Calculated properties

Calculations on free carriers (electrons) in kesterite-type copper zinc silicon selenide with HSE06 with spin–orbit coupling yield a peak relaxation-time-normalized power factor at 300 K of 3.4 ×10¹⁰ W/(m K² s), a peak relaxation-time-normalized power factor at 600 K of 12 ×10¹⁰ W/(m K² s) and a peak relaxation-time-normalized power factor at 900 K of 24 ×10¹⁰ W/(m K² s).
Calculations on Ba2Sr4Pd in P2/m with DFT-r2SCAN yield an average volume of barium atoms by Bader partitioning of 69.1 Å3, an average volume of strontium atoms by Bader partitioning of 43.1 Å3 and an average volume of palladium atoms by Bader partitioning of 54.0 Å3.
Calculations on alpha-Bi2SeO5 with MACE-MPA-0+D3(BJ) (machine-learned potential) yield a softest optical mode frequency at q = 0 (negative if unstable) of -37.37 cm-1.
Calculations on the Ga_Si-O_C associate in 4H-silicon carbide in P63mc with DFT-r2SCAN yield a lowest total energy found for defects 3.61 Å apart minus that of the nearest pair in the +1 charge state of 1.05 eV and a lowest total energy found for defects 3.62 Å apart minus that of the nearest pair in the +1 charge state of 1.05 eV.
Calculations on MgZr2Pd2Zn2 in C2/m with DFT-r2SCAN yield a size of the Zr NMR quadrupolar coupling C_Q of 10.2 MHz, a highest nuclear quadrupole resonance frequency of zirconium of 2.95 MHz, a V_zz at the Pd nucleus of 4.70 ×10²¹ V/m², a Pd quadrupolar asymmetry parameter η_Q of 0.56, a size of the Pd NMR quadrupolar coupling C_Q of 75.0 MHz and a highest nuclear quadrupole resonance frequency of palladium of 21.4 MHz.
Calculations on YSc(AsO4)2 in I-4m2 (at 600 K) with DFT-r2SCAN yield an a-axis lattice thermal conductivity of a single 100 nm grain of 2.9 W/m·K, a lattice thermal conductivity along the b axis within a single 100 nm grain of 2.9 W/m·K and a c-axis κ_ph within one 100 nm crystallite of 3.7 W/m·K.
With DFT-r2SCAN, we obtain for Y3GeS2 in Immm a density of states at the Fermi level of 0.26 per eV per atom.
Calculations on SrHgAl2Br8 in R-3 with r²SCAN+rVV10 yield an E_form of -1.39 eV atom⁻¹.